Calculated properties

[r²SCAN] GdRhIn in P6̄2m: Re εr at 633 nm wavelength = 2.0, imaginary relative permittivity (2nk) at 633 nm = 18